Simulation summary

triclinic Mg2Cd4Se3STe2 (P1) by PBEsol -> mean distance from Se to its 4 nearest neighbours 2.625 Å
orthorhombic Y6Mg5Au (Cmmm) by r2SCAN -> plasma frequency 2.74 eV, rms Fermi velocity 3.09 ×10⁵ m/s, resistivity times mean free path 21.7 ×10⁻¹⁶ Ω m², lowest plasma frequency 2.37 eV, highest plasma frequency 2.93 eV, resistivity times mean free path along best axis 19.0 ×10⁻¹⁶ Ω m²
orthorhombic SrAuScTe3 (Pnma) by HSE06 -> calculated band gap 1.00 eV
Si0.7Lu0.3O1.85–4H-SiC interface by r2SCAN with hybrid band edges (remark: a learned potential made the glass; this method failed a lab check: barrier for electrons) -> electron barrier 1.773 eV